## Y₆Bi₂SbTe₃ [C2/m]
r2SCAN+rVV10 results
σ_abs/V for a small spherical nanoparticle in water at λ = 400–700 nm: 11 μm²/μm³
σ_abs/V for a small spherical nanoparticle in water at λ = 700–1350 nm: 16 μm²/μm³